First-principles data

tetragonal ordered Ba<sub>0.75</sub>Ca<sub>0.25</sub>S [P4/mmm] / r²SCAN+rVV10 / shear modulus 28.3 GPa / elastic modulus (E) 71.1 GPa / ν 0.26 / crystal density 3.95 g/cm3 / bulk modulus B 48.7 GPa / universal anisotropy index A^U 0.88